First-principles data

W2ZnBaTe6 in P-1 was studied in r²SCAN, where its volume per atom equals 31.6 Å3/atom.
SbSiTe4 in P-1 was studied in r2SCAN+rVV10, where its volume per atom equals 32.8 Å3/atom.
RuLiO3 in Pnma was studied in GGA-PBEsol, where its volume per atom equals 9.3 Å3/atom.
MgPtSi in Pnma was studied in r²SCAN, where its volume per atom equals 16.0 Å3/atom.
Within r2SCAN+SOC, Sc3CAs in Cmcm is found to have a volume per atom of 17.3 Å3/atom.
Within GGA-PBEsol, ordered Ba0.5Sr0.5NbO3 in Fm-3m (at 7.5 GPa) is found to have a volume per atom of 12.8 Å3/atom.
Within r²SCAN, MnTa in Pm-3m is found to have a volume per atom of 14.1 Å3/atom.
Within GGA-PBEsol, NiLa2Sb in Amm2 is found to have a volume per atom of 26.3 Å3/atom.
Cd4BeTe5 in I-4 was studied in r2SCAN+rVV10, where its volume per atom equals 31.7 Å3/atom.
Within rev-vdW-DF2, Hf2Zr3Se4Te6 in Cm (-3% uniaxial strain along [100]) is found to have a volume per atom of 27.7 Å3/atom.
AuIn3Sb4 in I-42m was studied in PET-OMAD-S (machine-learned potential), where its volume per atom equals 33.0 Å3/atom.
Ir6RuFe2 in P-1 was studied in r²SCAN, where its volume per atom equals 13.7 Å3/atom.
Ag3KCl4 in I-42m was studied in r2SCAN+rVV10, where its volume per atom equals 23.7 Å3/atom.
Pd2MgSc in Fm-3m was studied in r²SCAN, where its volume per atom equals 16.9 Å3/atom.
Within r²SCAN, ScTaSn in P4/nmm is found to have a volume per atom of 21.5 Å3/atom.
ordered Ag3In0.5Ga0.5 in R-3 was studied in r²SCAN, where its volume per atom equals 18.4 Å3/atom.